Calculated properties

Calculations on hexagonal indium(II) sulfide in P6_3mc with PET-MAD-S 1.6 (machine-learned potential) yield a unit cell volume of 106.4 Å³, a number of formula units Z of 2 and a volume per atom of 26.61 Å³.

With MACE-MPA-0 (machine-learned potential), we obtain for orthorhombic Ba2SrTi3O9 in Amm2 a unit cell volume (Z = 2) of 392.7 Å³.

With HSE06+D3, we obtain for triclinic B2TeSeS2 in P-1 a unit cell volume of 317.2 Å³ and a number of formula units Z of 2.

Calculations on Mg2PCl in R3m with r²SCAN+D3(BJ) yield a cell volume (hexagonal axes) of 292.9 Å³ and a number of atoms in the cell of 12.